We ran r2SCAN+D3 on alpha-Sn and found that its elastic modulus C33 is 68.5 GPa, its elastic modulus C44 is 33.5 GPa and its elastic modulus C66 is 33.5 GPa. When it is measured, the C44 is 36.2 GPa (gray tin, 300 K). When tetragonal Ba1 Bi1 La1 (space group I4/mmm) is calculated with r2SCAN+rVV10 (remark: metallic, and in good metals electrons carry most of the heat), the ratio of bulk modulus to shear modulus is 1.95, the longitudinal wave speed cL is 2.85 km/s, the shear sound velocity is 1.57 km/s, the average elastic wave velocity vm is 1.75 km/s, the θ_Debye is 153 K and the κ_min is 0.29 W m⁻¹ K⁻¹. When monoclinic ordered In0.125Al0.875N (space group Cm) is calculated with r2SCAN, the specific heat (300 K) is 0.607 J/(g K). When GaAlO3 (space group R-3) (temperature: 300) is calculated with r2SCAN, the lattice thermal conductivity κL in the c direction at 300 K from the phonon BTE with the r2SCAN functional is 17.56 W m⁻¹ K⁻¹. We ran r2SCAN on a (10-10) film of Sr3PdSn3Bi2 (about 14 Å thick (on the ordered crystal's own axes)) and found that its N(E) within ~0.2 eV of EF is 0.300 states/eV per atom. When orthorhombic C3H5N3O2 (space group Pna21) is calculated with r2SCAN+rVV10, the shortest H–N bond length is 1.03 Å, the shortest C–H bond length is 1.09 Å, the shortest C–O bond length is 1.23 Å and the shortest C–N bond length is 1.35 Å. When Sn2Ge3Te5 (space group R3m) (temperature: 600, bands: hse06, carriers: electrons, doping: 19) is calculated with phonons at Γ and the response to a field (r2SCAN+rVV10), the low-frequency dielectric constant used as input to AMSET is 167.2 and the effective polar optical phonon energy ħω_po is 17 meV. We ran r2SCAN+rVV10 on BaNbO3(100)/BaMoO3(100) and found that its work of separation is 3.20 J/m2, its shortest interatomic distance across the interface is 2.07 Å and its contact potential difference Φ(BaNbO3) − Φ(BaMoO3) is -0.805 eV. When CuCdGaS3 (space group Cm) is calculated with r2SCAN, the calculated Eg^dir is 0.57 eV. We ran r2SCAN on orthorhombic F3 Li1 Na2 (space group Immm) and found that its hole eff. mass (a direction) is 3.0 m_0, its hole effective mass along b is 8.3 m_0 and its mh* (∥ c) is 19 m_0. When trigonal Cu5 La1 Si1 (space group P3) is calculated with r2SCAN, the calculated density is 7.23 g/cm3, the energy relative to competing phases is 34 meV atom⁻¹, the cohesive energy is 4.27 eV atom⁻¹ and the D(EF) is 0.26 per eV per atom. We ran r2SCAN + SOC on holes in Ag3VSeS3 (space group R3m) (remark: The undoped crystal's own electrons and holes change the coefficient by 10 μV/K or more up to 10¹⁸ per cm³ at 600 K and up to 10¹⁹ at 900 K, and the second set's often at heavier doping and lower temperature too. Those values hang on the gap, and on giving electrons and holes the same relaxation time. r2SCAN usually makes a gap too narrow. HSE06 gives these bands a gap of 1.67 eV) and found that its (S²σ/τ)_max at T = 300 K is 16 ×10¹⁰ W/(m K² s), its (S²σ/τ)_max at T = 600 K is 41 ×10¹⁰ W/(m K² s) and its (S²σ/τ)_max at T = 900 K is 62 ×10¹⁰ W/(m K² s). We ran r2SCAN+rVV10 shifted to the HSE06 gap on orthorhombic Ca1 Mg1 P2 Ra1 (space group Cmc21) and found that its calculated offset of the absorption onset above the band gap is 0.64 eV, its photon energy hν at the 10 per micron onset of direct absorption is 2.53 eV, its α_direct at λ = 589 nm is 1.6 per μm and its ideal solar cell efficiency for a 0.5 μm thick absorber with direct absorption only is 19.1 %. When tetragonal ordered TiIn0.8Al0.2 (space group P4/mmm) is calculated with r2SCAN, the plasma frequency ωp is 2.84 eV, the rms band velocity at the Fermi level is 3.11 ×10⁵ m/s, the bulk resistivity × electron mean free path is 21.1 ×10⁻¹⁶ Ω m², the minimum plasma frequency is 1.60 eV, the maximum plasma frequency is 3.28 eV and the ρ × λ (best axis) is 15.3 ×10⁻¹⁶ Ω m². We ran PBEsol on a zinc dopant on a cobalt site in tetragonal B2 Co1 N2 Ni1 Y2 (space group P-4m2) (on 1 of 4 sublattice sites) and found that its substitution energy is 1.32 eV. We ran HSE06 + SOC on p-type transport in gamma-Zn3(PO4)2 and found that its thermopower at 300 K for a doping level of 1e+18 cm⁻³ is 633 μV/K, its thermopower at 300 K for a doping level of 1e+19 cm⁻³ is 435 μV/K, its thermopower at 300 K for a doping level of 1e+20 cm⁻³ is 244 μV/K and its thermopower at 300 K for a doping level of 1e+21 cm⁻³ is 93 μV/K.